Computed values

formula	symmetry	method	remark	result
half-Heusler HoNiSb	-	r²SCAN	-	second-order elastic constant C<sub>11</sub> 212 GPa; second-order elastic constant C<sub>12</sub> 47.1 GPa; second-order elastic constant C<sub>44</sub> 55.3 GPa
CoNi5	Amm2	r²SCAN	-	second-order elastic constant C<sub>44</sub> 87.2 GPa; second-order elastic constant C<sub>55</sub> 73.5 GPa; second-order elastic constant C<sub>66</sub> 59.8 GPa
TaW2	Fmmm	r²SCAN	-	second-order elastic constant C<sub>11</sub> 459 GPa; second-order elastic constant C<sub>12</sub> 193 GPa; second-order elastic constant C<sub>13</sub> 192 GPa; second-order elastic constant C<sub>22</sub> 399 GPa; second-order elastic constant C<sub>23</sub> 220 GPa; second-order elastic constant C<sub>33</sub> 438 GPa
IrF<sub>4</sub>	P2<sub>1</sub>2<sub>1</sub>2<sub>1</sub>, No. 19	r²SCAN	-	second-order elastic constant C<sub>11</sub> 71.4 GPa; second-order elastic constant C<sub>12</sub> 28.5 GPa; second-order elastic constant C<sub>13</sub> 32.4 GPa; second-order elastic constant C<sub>22</sub> 67.5 GPa; second-order elastic constant C<sub>23</sub> 33.4 GPa; second-order elastic constant C<sub>33</sub> 72.9 GPa
InSi<sub>23</sub>	Pm-3n, No. 223	r²SCAN	-	second-order elastic constant C<sub>11</sub> 145 GPa; second-order elastic constant C<sub>12</sub> 51.4 GPa; second-order elastic constant C<sub>44</sub> 56.1 GPa
HfNi4Ag	F-43m	r²SCAN	-	second-order elastic constant C<sub>11</sub> 305 GPa; second-order elastic constant C<sub>12</sub> 142 GPa; second-order elastic constant C<sub>44</sub> 104 GPa
C6H12N6O10Zn	P-1	r2SCAN+rVV10	-	second-order elastic constant C<sub>24</sub> 1.2 GPa; second-order elastic constant C<sub>25</sub> 1.5 GPa; second-order elastic constant C<sub>26</sub> -0.8 GPa; second-order elastic constant C<sub>34</sub> -4.7 GPa; second-order elastic constant C<sub>35</sub> 22.8 GPa; second-order elastic constant C<sub>36</sub> -12.4 GPa
Mg<sub>8</sub>Al<sub>3</sub>	P-1, No. 2	r²SCAN	-	second-order elastic constant C<sub>44</sub> 20.4 GPa; second-order elastic constant C<sub>55</sub> 22.6 GPa; second-order elastic constant C<sub>66</sub> 20.7 GPa; second-order elastic constant C<sub>14</sub> 1.2 GPa; second-order elastic constant C<sub>15</sub> 3.8 GPa; second-order elastic constant C<sub>16</sub> 1.0 GPa
KNiCl<sub>3</sub>	P6<sub>3</sub>cm, No. 185	r2SCAN+U	-	second-order elastic constant C<sub>11</sub> 34.8 GPa; second-order elastic constant C<sub>12</sub> 13.2 GPa; second-order elastic constant C<sub>13</sub> 10.6 GPa; second-order elastic constant C<sub>33</sub> 53.7 GPa; second-order elastic constant C<sub>44</sub> 5.2 GPa
CoNi<sub>2</sub>Cu	R3m, No. 160	r²SCAN	-	second-order elastic constant C<sub>11</sub> 358 GPa; second-order elastic constant C<sub>12</sub> 163 GPa; second-order elastic constant C<sub>13</sub> 108 GPa; second-order elastic constant C<sub>33</sub> 363 GPa; second-order elastic constant C<sub>44</sub> 60.7 GPa; second-order elastic constant C<sub>14</sub> -16.0 GPa
filled skutterudite NdFe4P12	-	r²SCAN	-	second-order elastic constant C<sub>11</sub> 347 GPa; second-order elastic constant C<sub>12</sub> 74.0 GPa; second-order elastic constant C<sub>44</sub> 125 GPa
TaSe<sub>3</sub>	P2<sub>1</sub>/m, No. 11	r2SCAN+rVV10	-	second-order elastic constant C<sub>44</sub> 35.6 GPa; second-order elastic constant C<sub>55</sub> 35.3 GPa; second-order elastic constant C<sub>66</sub> 26.4 GPa; second-order elastic constant C<sub>15</sub> 13.2 GPa; second-order elastic constant C<sub>25</sub> 10.8 GPa; second-order elastic constant C<sub>35</sub> 35.6 GPa
LiGaSe2	Pna21	r²SCAN	-	second-order elastic constant C<sub>44</sub> 19.9 GPa; second-order elastic constant C<sub>55</sub> 15.4 GPa; second-order elastic constant C<sub>66</sub> 21.9 GPa
Li<sub>3</sub>YI<sub>6</sub>	C2, No. 5	r2SCAN+rVV10	-	second-order elastic constant C<sub>11</sub> 33.0 GPa; second-order elastic constant C<sub>12</sub> 9.6 GPa; second-order elastic constant C<sub>13</sub> 7.5 GPa; second-order elastic constant C<sub>22</sub> 35.8 GPa; second-order elastic constant C<sub>23</sub> 8.1 GPa; second-order elastic constant C<sub>33</sub> 29.9 GPa
Y2GeMoO8	I-4	r²SCAN	-	second-order elastic constant C<sub>16</sub> -46.2 GPa
C<sub>10</sub>H<sub>12</sub>AgF<sub>3</sub>N<sub>2</sub>O<sub>2</sub>	P-1, No. 2	r2SCAN+rVV10	-	second-order elastic constant C<sub>44</sub> 9.0 GPa; second-order elastic constant C<sub>55</sub> 4.0 GPa; second-order elastic constant C<sub>66</sub> 14.0 GPa; second-order elastic constant C<sub>14</sub> 1.0 GPa; second-order elastic constant C<sub>15</sub> 0.6 GPa; second-order elastic constant C<sub>16</sub> -3.7 GPa
La<sub>2</sub>Cu<sub>2</sub>O<sub>5</sub>	C2/m, No. 12	r²SCAN	-	second-order elastic constant C<sub>44</sub> 61.8 GPa; second-order elastic constant C<sub>55</sub> 49.6 GPa; second-order elastic constant C<sub>66</sub> 79.4 GPa; second-order elastic constant C<sub>15</sub> -20.4 GPa; second-order elastic constant C<sub>25</sub> -35.0 GPa; second-order elastic constant C<sub>35</sub> -17.6 GPa
ScAlB3	Cmcm	r²SCAN	-	second-order elastic constant C<sub>11</sub> 352 GPa; second-order elastic constant C<sub>12</sub> 83.4 GPa; second-order elastic constant C<sub>13</sub> 49.8 GPa; second-order elastic constant C<sub>22</sub> 494 GPa; second-order elastic constant C<sub>23</sub> 67.2 GPa; second-order elastic constant C<sub>33</sub> 472 GPa
La<sub>2</sub>Pd<sub>4</sub>AgZn<sub>3</sub>	P-4m2, No. 115	r²SCAN	-	second-order elastic constant C<sub>11</sub> 116 GPa; second-order elastic constant C<sub>12</sub> 82.3 GPa; second-order elastic constant C<sub>13</sub> 92.3 GPa; second-order elastic constant C<sub>33</sub> 130 GPa; second-order elastic constant C<sub>44</sub> 23.0 GPa; second-order elastic constant C<sub>66</sub> 26.6 GPa
La2IrPtZn4	Amm2	r²SCAN	-	second-order elastic constant C<sub>11</sub> 93.9 GPa; second-order elastic constant C<sub>12</sub> 103 GPa; second-order elastic constant C<sub>13</sub> 46.0 GPa; second-order elastic constant C<sub>22</sub> 132 GPa; second-order elastic constant C<sub>23</sub> 63.1 GPa; second-order elastic constant C<sub>33</sub> 122 GPa
Cu<sub>2</sub>MgSiS<sub>4</sub>	I-42m, No. 121	r²SCAN	-	second-order elastic constant C<sub>11</sub> 113 GPa; second-order elastic constant C<sub>12</sub> 72.5 GPa; second-order elastic constant C<sub>13</sub> 66.3 GPa; second-order elastic constant C<sub>33</sub> 101 GPa; second-order elastic constant C<sub>44</sub> 44.1 GPa; second-order elastic constant C<sub>66</sub> 43.3 GPa
C<sub>6</sub>H<sub>8</sub>AgBrN<sub>2</sub>	P2<sub>1</sub>/c, No. 14	r2SCAN+rVV10	-	second-order elastic constant C<sub>44</sub> 5.1 GPa; second-order elastic constant C<sub>55</sub> 11.6 GPa; second-order elastic constant C<sub>66</sub> 5.0 GPa; second-order elastic constant C<sub>15</sub> -2.5 GPa; second-order elastic constant C<sub>25</sub> -5.5 GPa; second-order elastic constant C<sub>35</sub> -3.6 GPa
G-phase Sc<sub>6</sub>Ni<sub>16</sub>Ge<sub>7</sub>	-	r²SCAN	-	second-order elastic constant C<sub>11</sub> 264 GPa; second-order elastic constant C<sub>12</sub> 111 GPa; second-order elastic constant C<sub>44</sub> 76.2 GPa
La3CoSn	P-1	r²SCAN	-	second-order elastic constant C<sub>24</sub> 9.3 GPa; second-order elastic constant C<sub>25</sub> -2.9 GPa; second-order elastic constant C<sub>26</sub> -2.3 GPa; second-order elastic constant C<sub>34</sub> 2.6 GPa; second-order elastic constant C<sub>35</sub> -4.2 GPa; second-order elastic constant C<sub>36</sub> -2.1 GPa
Ba<sub>3</sub>Cu<sub>4</sub>As<sub>4</sub>	C2/m, No. 12	r²SCAN	-	second-order elastic constant C<sub>46</sub> -2.2 GPa
Mo<sub>2</sub>O<sub>2</sub>(PO<sub>4</sub>)(P<sub>2</sub>O<sub>7</sub>)	P-1, No. 2	r2SCAN+U	-	second-order elastic constant C<sub>11</sub> 199 GPa; second-order elastic constant C<sub>12</sub> 17.4 GPa; second-order elastic constant C<sub>13</sub> 28.3 GPa; second-order elastic constant C<sub>22</sub> 28.9 GPa; second-order elastic constant C<sub>23</sub> 40.8 GPa; second-order elastic constant C<sub>33</sub> 160 GPa
Bi(SO<sub>3</sub>)F	P2<sub>1</sub>/m, No. 11	r²SCAN	elastically unstable	second-order elastic constant C<sub>46</sub> -7.1 GPa
CuPd<sub>2</sub>PtO<sub>6</sub>	Cmmm, No. 65	r²SCAN	-	second-order elastic constant C<sub>44</sub> 8.6 GPa; second-order elastic constant C<sub>55</sub> 62.7 GPa; second-order elastic constant C<sub>66</sub> 114 GPa
L12 NaPb<sub>3</sub>	-	r²SCAN	-	second-order elastic constant C<sub>11</sub> 43.9 GPa; second-order elastic constant C<sub>12</sub> 33.8 GPa; second-order elastic constant C<sub>44</sub> 12.4 GPa
Sc<sub>4</sub>P<sub>3</sub>S	Pm-3m, No. 221	r²SCAN	-	second-order elastic constant C<sub>11</sub> 239 GPa; second-order elastic constant C<sub>12</sub> 38.2 GPa; second-order elastic constant C<sub>44</sub> 61.6 GPa
FeAu<sub>2</sub>ScO<sub>6</sub>	C2/c, No. 15	r2SCAN+U	-	second-order elastic constant C<sub>11</sub> 273 GPa; second-order elastic constant C<sub>12</sub> 98.9 GPa; second-order elastic constant C<sub>13</sub> 140 GPa; second-order elastic constant C<sub>22</sub> 302 GPa; second-order elastic constant C<sub>23</sub> 67.2 GPa; second-order elastic constant C<sub>33</sub> 199 GPa
BaZn(SO<sub>4</sub>)<sub>2</sub>	P-3, No. 147	r²SCAN	-	second-order elastic constant C<sub>15</sub> -0.6 GPa